DFT-r2SCAN predicts that MnPt3 (space group I4/mmm) has a free-carrier plasma frequency of 4.10 eV, an rms Fermi velocity ⟨v_F²⟩^(1/2) of 3.00 ×10⁵ m/s, a ρλ of 10.2 ×10⁻¹⁶ Ω m², an ω_p,min of 3.57 eV, a max. plasma freq. of 4.35 eV and a resistivity–mean free path product along the best axis of 9.17 ×10⁻¹⁶ Ω m².
DFT-r2SCAN predicts that NaBaScSi2O7 (space group P21/m) has a Frohlich constant for electrons of 3.60, an electron-polaron binding energy E_b of 187 meV, an effective mass of the electron polaron of 1.3 m_e and an effective LO phonon energy ħω_LO of 49 meV.
DFT-r2SCAN gives ZrZnGe2 (space group P4/nmm) a zirconium electric field gradient (V_zz) of 1.30 ×10²¹ V/m², an asymmetry parameter of the electric field gradient at Zr of 0.00, an absolute value of the nuclear quadrupole coupling constant of zirconium of 5.55 MHz, a highest-frequency Zr NQR line of 1.67 MHz, a zinc electric field gradient (V_zz) of -0.26 ×10²¹ V/m² and an asymmetry parameter of the electric field gradient at Zn of 0.00.
r²SCAN shifted to the HSE06 gap gives PdCrGeO6 (space group P4_2nm) a computed blueshift of the absorption onset from the bandgap of 0.04 eV, an absorption threshold for vertical transitions at α = 10 μm⁻¹ of 2.27 eV, a direct-transition absorption coefficient α(589 nm) of 0.00 per μm and an ideal solar conversion efficiency of a 0.5 micron thick PV cell without phonon-assisted absorption of 15.0 %.
DFT-r2SCAN gives LaNi2As2 (space group P4/nmm) (remark: without LO-TO splitting) a highest phonon wavenumber at q = 0 (without LO–TO splitting) of 247 1/cm.
DFT-r2SCAN gives Cs3Cr2H9 (space group P63/mmc) a chromium electric field gradient (V_zz) of -2.52 ×10²¹ V/m², an asymmetry parameter of the electric field gradient at Cr of 0.00, an absolute value of the nuclear quadrupole coupling constant of chromium of 9.13 MHz and a highest-frequency Cr NQR line of 4.56 MHz.
r²SCAN with HSE06 band edges gives a vacancy on the germanium sublattice in BaGe4O9 (space group P321) (6g site at (0.15, 0.66, 0.59)) an unpaired electron count at charge +3 of 1, an unpaired electron count at charge +2 of 0.00, an unpaired electron count at charge +1 of 1, an unpaired electron count at charge 0 of 0.00 and an unpaired electron count at charge -2 of 0.00.
DFT-r2SCAN gives Th2Ni17-type Lu2Fe17 (space group P63/mmc) a N(E_F) of 0.53 per eV per atom.
r²SCAN+SOC predicts that MnCoPt6 (space group P4/mmm) has a magnetocrystalline anisotropy energy per unit volume of 2.41 MJ/m³ and a magnetocrystalline anisotropy (MCA) of 0.89 meV per magnetic atom.
DFT-r2SCAN gives TiCu5Sn2 (space group P4/mmm) a bandwidth of hyperbolic dispersion of 0.00 eV and a mean imaginary dielectric constant ε₂ due to interband transitions at wavelengths of 800 to 2500 nm of 28.
HSE06+SOC gives CB electrons in lautite (CuAsS) (space group Pnma) a maximum PF/τ at 300 K of 15 ×10¹⁰ W/(m K² s), a maximum PF/τ at 600 K of 40 ×10¹⁰ W/(m K² s) and a maximum PF/τ at 900 K of 64 ×10¹⁰ W/(m K² s).
DFT-r2SCAN gives ZnAlON (space group Pmc2_1) (remark: signs depend on the cell's orientation) a r13 (ionic) of 1.31 pm/V, a r51 (ionic) of 0.53 pm/V, a r23 (ionic) of 0.65 pm/V, a r33 (ionic) of 0.03 pm/V and a r42 (ionic) of 0.23 pm/V.
DFT-r2SCAN gives the (110) face of ZrNbSi (space group Pnma) an E_surf of 2.4 J/m².
r²SCAN+U predicts that InAlCr2O6 (space group R3) (for T = 600 K) has a force from third-order IFCs as % of that from second-order IFCs at classical thermal displacements of 19, a 100 × τ_4ph⁻¹/τ_total⁻¹ for heat-carrying modes of 5 and an off-diagonal contribution to lattice thermal conductivity in percent of 7.
DFT-r2SCAN gives YCu2ScO4 (space group P-3m1) a G-modulus of 39.8 GPa, a Young's modulus of 109 GPa, a Poisson's ratio of 0.37, a crystallographic density D_x of 4.80 g/cm^3, a bulk modulus B of 131 GPa and a universal anisotropy of 3.2.
DFT-PBEsol gives YGa3 (space group Pm-3m) a formation energy per atom of -0.6 eV atom⁻¹.
r²SCAN+rVV10 with HSE06 band edges gives TlI (010) with a ZrGe (010) overlayer (remark: this method failed a lab check: a barrier's change between two metals on one substrate) an E_c − E_F at the interface of 0.309 eV and an E_F − E_v at the interface of 1.94 eV.
DFT-r2SCAN predicts that W2Tc3Al (space group P4/mmm) has an average formation energy E_f for a vacancy set of 2.35 eV.
DFT-r2SCAN gives La2RhAgGa (space group P21/m) a number of 5d electrons per lanthanum atom in filled states of 2.1, an occupied La 5d band centre relative to E_F of -2.02 eV, a number of 4f electrons per lanthanum atom in filled states of 0.2, an occupied La 4f band centre relative to E_F of -1.80 eV, a number of 4d electrons per rhodium atom in filled states of 8.3 and an occupied Rh 4d band centre relative to E_F of -2.59 eV.
DFT-r2SCAN gives CaZn6Si2 (space group P4/mmm) a NN Si–Si separation of 2.41 angstrom, a Zn–Si nearest-neighbor distance of 2.50 angstrom, a NN Zn–Zn separation of 2.71 angstrom and a Ca–Si nearest-neighbor distance of 3.10 angstrom.
DFT-r2SCAN predicts that La2Zn15In2 (space group R-3m) has a CIELAB lightness L* of 87, a CIELAB a* of -2, a yellowness (b*) of 0.00 and a chroma C* of 2.
DFT-HSE06 predicts that Mg3Al2N4 (space group C2/c) has a computed smallest direct band-gap energy E_g,dir of 4.13 eV.
DFT-r2SCAN predicts that Pd6Pt3Zn (space group P21/m) has an average Bader charge of Pd of -0.01 e, an average Bader charge of Pt of -0.16 e and an average Bader charge of Zn of 0.56 e.
DFT-r2SCAN predicts that Sc4SiC2Sb (space group P-6m2) has a number of 3d electrons per scandium atom in filled states of 1.7, a number of 3p electrons per silicon atom in filled states of 3.0, an occupied Si 3p band centre relative to E_F of -2.01 eV, a number of 2p electrons per carbon atom in filled states of 3.5, an occupied C 2p band centre relative to E_F of -2.04 eV and a number of 5s electrons per antimony atom in filled states of 1.7.